* B₃AsSe₆ in Pa3̄, No. 205, gap: HSE06, wavelength: 405, thickness: 500: r2SCAN with independent particles and HSE06's gap, at 405 nm refractive index at 405 nm (for photon energies below the direct gap) 2.63, birefringence Δn at 405 nm for a photon energy below the direct gap 0.000